Computed values

Ag16Se8Sn7Te16W [Pm, No. 6]
functional: r2SCAN+rVV10
compression modulus: 42 GPa